Calculated properties

lithium zinc thiophosphate (I$\bar{4}$, #82) / r2SCAN / rms atomic displacement of lithium per Cartesian direction at 298 K: 0.152 angstrom / rms atomic displacement of zinc per Cartesian direction at 298 K: 0.120 angstrom / rms atomic displacement of phosphorus per Cartesian direction at 298 K: 0.099 angstrom / rms atomic displacement of sulfur per Cartesian direction at 298 K: 0.120 angstrom
alumina (C2/m, #12), at the lattice parameters of Ga$_{2}$O$_{3}$ / evGW0@r²SCAN / computed VBM–CBM gap: 6.6 eV [observed: unstrained Al2O3 (θ, C2/m): band gap 7.4 eV]
Bi$_{3}$GaS$_{6}$ (Cmc2$_{1}$, #36), gallium vacancy, in the growth regime where the defect forms most readily / r²SCAN+rVV10 with HSE06 band edges (remark: further charges may be stable) / energy of defect formation with the Fermi level at the gap centre: 1.16 eV
Gd2OSe2 (Pnma), at 600 K / r2SCAN / κ$_{lat}$ (a axis): 0.71 W/(m K) / κ$_{L}$,b: 2.5 W/(m K) / lattice thermal conductivity along the c axis: 1.3 W/(m K)
film of orthorhombic Ru$_{5}$Si$_{3}$(010) on rhombohedral YOF(0001) / r²SCAN+rVV10 / shortest interfacial contact distance: 2.30 angstrom / dipole-induced potential shift at the interface: 0.62 eV
ZnMnSi2O6 (C2/c) / HSE06 / ε$_{inf}$: 2.92 / optical refractive index: 1.71 / optical anisotropy Δn: 0.044 / below-gap reflectance: 0.069 / electronic polarizability: 10.8 Å³ per formula unit
C$_{6}$H$_{6}$AgBF$_{4}$N$_{4}$ (Pc, #7), holes in the valence band / HSE06 + SOC / maximum power factor per unit relaxation time (PF/τ) at 300 K: 6.7 ×10¹⁰ W/(m K² s) / maximum power factor per unit relaxation time (PF/τ) at 600 K: 11 ×10¹⁰ W/(m K² s) / maximum power factor per unit relaxation time (PF/τ) at 900 K: 13 ×10¹⁰ W/(m K² s)
CuAu$_{2}$Al$_{2}$ (Pmmn, #59) / r2SCAN / wavelength of the dip in R(λ): 440 nm / reflectance at the local minimum of the reflection spectrum: 42 %
MgZn$_{2}$Te$_{3}$ (Cc, #9), tellurium on the zinc site, 4a (0.0, 0.25, 0.5) / r²SCAN+rVV10 with HSE06 band edges / number of unpaired electrons in the +2 charge state: 0.00 / number of unpaired electrons in the +1 charge state: 1 / number of unpaired electrons in the 0 charge state: 0.00 / number of unpaired electrons in the -1 charge state: 1 / number of unpaired electrons in the -2 charge state: 0.00
InGa$_{3}$N$_{4}$ (Cm, #8), self-localized electron / r2SCAN (remark: no self-trapped carrier was found) / self-trapping energy: 0.00 eV
AgNi$_{2}$VS$_{4}$ (P$\bar{4}$2m, #111), +2.4% strain along the [110] axis, no transverse cell relaxation / r²SCAN+rVV10 / N(E) within ~0.2 eV of E$_{F}$: 0.507 states/eV per atom / near-E$_{F}$ spin polarization: -96.84 % / max. atomic spin moment m$_{s}$: 0.756 Bohr magnetons / energy relative to the unstrained structure: 2.059 meV atom⁻¹ / axial stress under uniaxial loading (tensile positive): 1.453 GPa
Ba$_{6}$NiPt$_{2}$ (C2/m, #12) / r²SCAN+rVV10 / product of resistivity and electron mean free path along the least favourable axis: 43.3 ×10⁻¹⁶ Ω m²